Crystal & Symmetry & Method & Result \\
\hline
Ti2AuGa3 intermetallic & Imm2, orthorhombic & r2SCAN & unit-cell volume 190.4 Å³; number of atoms in the cell 12; volume per atom 15.87 Å³ \\
BaCaAg4S4 & C2/m & r2SCAN & unit-cell volume 450.7 Å³; number of formula units Z 2 \\
Hg2AsF3 & P-1, triclinic & r2SCAN+rVV10 & unit-cell volume (Z = 2) 245.8 Å³ \\
lanthanum copper oxide (La4CuO7) & C2/m, monoclinic & PBEsol & unit-cell volume 354.1 Å³; number of atoms in the cell 24; volume per atom 14.76 Å³ \\
ZrGe & Pnma & PBEsol & unit-cell volume (8 atoms) 146.6 Å³ \\
10H-PbI2 & - & PET-OMat-S+D3(BJ) (machine-learned potential) & unit-cell volume (15 atoms) 627.4 Å³; volume per atom 41.83 Å³ \\
AlPt & R-3m & PBE & unit-cell volume (hexagonal axes) 90.83 Å³; number of formula units Z 3 \\
delta-AuSn & P63/mmc & r2SCAN & unit-cell volume (Z = 2) 92.00 Å³ \\